* Nb₂CS₂ contact to HfS₂ monolayer: r²SCAN+rVV10 with HSE06 band edges (remark: this method failed a lab check: a barrier's change between two contacts, against spectra) n-SBH 0.786 eV, p-SBH 1.267 eV
* Cu(111) [Fm-3m]/CeO₂(111) [Fm-3m] interface: r²SCAN+rVV10 with HSE06 band edges (remark: this method failed a lab check: a barrier's change between two metals on one substrate) n-SBH 0.76 eV, p-SBH 2.71 eV
* Ta₂C(01-11) [P-3m1]/InN(11-20) [P6₃mc] interface: r²SCAN+rVV10 with HSE06 band edges (remark: this method failed a lab check: a barrier's change between two metals on one substrate) n-SBH -0.737 eV, p-SBH 1.42 eV
* Ni(111)/LaAlO₃(10−14) stack: r²SCAN+rVV10 with HSE06 band edges n-SBH 1.53 eV
* interfacial germanium impurity on silicon lattice sites, Er₃Si₅(11-21) on Si(001), 1.69·10¹⁴ at./cm²: HSE06 hybrid DFT (remark: an idealized interface; the same calculation in r2SCAN failed its lab check) n-type Schottky barrier height 0.77 eV, valence-band Schottky barrier 0.38 eV
* TiSi₂(010) [Fddd]/InGaZnO₄(11-20) [R3m] interface: r²SCAN+rVV10 with HSE06 band edges (remark: this method failed a lab check: a barrier's change between two metals on one substrate) n-SBH 0.01 eV, p-SBH 2.97 eV
* film of IrSi on Ge(111): r²SCAN with HSE06 band edges n-SBH 0.64 eV, p-SBH 0.01 eV
* film of Lu₃Si₅ on Si(110), with interfacial Y: r²SCAN with HSE06 band edges (remark: this method failed its lab check) n-SBH 0.76 eV, p-SBH 0.36 eV
* Mn₂Au(001) [I4/mmm]/SiC(110) [F-43m] interface: r²SCAN+rVV10 with HSE06 band edges (remark: this method failed a lab check: a barrier's change between two metals on one substrate) n-SBH 0.690 eV, p-SBH 1.53 eV
* Nb₂Se(001) [C2/m]/InSe(0001) [P-6m2] interface: r²SCAN+rVV10 with HSE06 band edges (remark: this method failed a lab check: a barrier's change between two metals on one substrate) n-SBH -0.32 eV, p-SBH 1.42 eV
* Al(100) contact to GeSe monolayer: r²SCAN+rVV10 with HSE06 band edges (remark: this method failed a lab check: a barrier's change between two contacts, against spectra) n-SBH 0.784 eV, p-SBH 1.09 eV
* Ag(111) on LaOBr(001) (matlockite structure): r²SCAN+rVV10 with HSE06 band edges n-SBH 1.32 eV
* P6/mmm YGa2(0001) on P21/m V2O5(001): r²SCAN+rVV10 with HSE06 band edges (remark: this method failed a lab check: a barrier's change between two metals on one substrate) n-SBH 0.25 eV, p-SBH 2.58 eV
* substitutional S on the P site at the TiN(001)/InP(001) interface, 1.43·10¹⁴ at./cm²: HSE06 hybrid DFT (remark: the Fermi level reaches a band edge; an idealized interface; the same calculation in r2SCAN failed its lab check on Si and Ge) n-type Schottky barrier height 0.23 eV, valence-band Schottky barrier 1.12 eV
* film of MgIr₂ on 4H-SiC(000-1): r²SCAN with HSE06 band edges (remark: this method failed its lab check) n-SBH 1.03 eV, p-SBH 2.11 eV
* PdSn on F-terminated diamond(110): r²SCAN with HSE06 band edges (remark: this method failed its lab check) n-SBH 0.88 eV, p-SBH 4.42 eV
* ZrTe₂ contact to GaSe monolayer: r²SCAN+rVV10 with HSE06 band edges (remark: this method failed a lab check: a barrier's change between two contacts, against spectra) n-SBH 1.586 eV, p-SBH 1.401 eV
* Cu(110) [Fm-3m]/NaAlF₄(010) [Cmcm] interface: r²SCAN+rVV10 with HSE06 band edges (remark: this method failed a lab check: a barrier's change between two metals on one substrate) n-SBH 2.44 eV, p-SBH 6.85 eV
* Cu₃Sn(001) [Pmmn]/ThOTe(001) [P4/nmm] interface: r²SCAN+rVV10 with HSE06 band edges (remark: this method failed a lab check: a barrier's change between two metals on one substrate) n-SBH -0.05 eV, p-SBH 0.59 eV
* Al(100) [Fm-3m]/WO₃(001) [P4/nmm] interface: r²SCAN+rVV10 with HSE06 band edges (remark: this method failed a lab check: a barrier's change between two metals on one substrate) n-SBH -0.86 eV, p-SBH 2.52 eV
* monolayer ZrNCl on Co(10-10): r²SCAN+rVV10 with HSE06 band edges (remark: this method failed a lab check: a barrier's change between two contacts, against spectra) n-SBH 0.137 eV, p-SBH 2.744 eV
* film of HfSi₂ on N-terminated diamond(110): r²SCAN with HSE06 band edges (remark: this method failed its lab check) n-SBH 2.79 eV, p-SBH 2.51 eV
* film of Ir₂Si on Si(001), with interfacial C: r²SCAN with HSE06 band edges (remark: this method failed its lab check) n-SBH 0.71 eV, p-SBH 0.41 eV
* P21/c MoO2(10-1) on Pnma SrTa2O6(100): r²SCAN+rVV10 with HSE06 band edges (remark: this method failed a lab check: a barrier's change between two metals on one substrate) n-SBH 1.04 eV, p-SBH 3.76 eV
* Fm-3m Co(100) on P21/c ZnAs2(100): r²SCAN+rVV10 with HSE06 band edges (remark: this method failed a lab check: a barrier's change between two metals on one substrate) n-SBH 0.87 eV, p-SBH 0.01 eV
* RuAl(111) [Pm-3m]/SrCu₂O₂(100) [I4₁/amd] interface: r²SCAN+rVV10 with HSE06 band edges (remark: this method failed a lab check: a barrier's change between two metals on one substrate) n-SBH 1.44 eV, p-SBH 1.65 eV
* film of CaPb₃ on Si(001): r²SCAN with HSE06 band edges (remark: this method failed its lab check) n-SBH 0.22 eV, p-SBH 0.90 eV
* Zr₂Ni(211) [I4/mcm]/Mg₂Sn(110) [Fm-3m] interface: r²SCAN+rVV10 with HSE06 band edges (remark: this method failed a lab check: a barrier's change between two metals on one substrate) n-SBH 0.15 eV, p-SBH -0.11 eV
* WN(10-12) [P-6m2]/CaMg₂Sb₂(0001) [P-3m1] interface: r²SCAN+rVV10 with HSE06 band edges (remark: this method failed a lab check: a barrier's change between two metals on one substrate) n-SBH 0.17 eV, p-SBH 1.00 eV
* YH₂(111) [Fm-3m]/BN(110) [F-43m] interface: r²SCAN+rVV10 with HSE06 band edges (remark: this method failed a lab check: a barrier's change between two metals on one substrate) n-SBH 2.45 eV, p-SBH 3.34 eV
* HfTe₃(001) [P2₁/m]/RbErO₂(0001) [R-3m] interface: r²SCAN+rVV10 with HSE06 band edges (remark: this method failed a lab check: a barrier's change between two metals on one substrate; 4f levels left out) n-SBH 4.36 eV, p-SBH 0.73 eV
* film of Er₃Si₅ on InGaAs₂(110): r²SCAN with HSE06 band edges (remark: this method failed a lab check: a barrier's change between two contacts on one III–V crystal; this method failed a lab check: a barrier's change between two nitrides or other such compounds on Si or Ge; 4f levels left out) n-SBH -0.27 eV, p-SBH 0.79 eV